Computed values

Within AM05, YMn2SnSi (Cmcm) (remark: doubtful: it includes the strain energy of another functional's geometry) is found to have a mixing energy relative to YMn₂Si₂ and YMn₂Sn₂ in the I4/mmm structure of 106.9 meV atom⁻¹.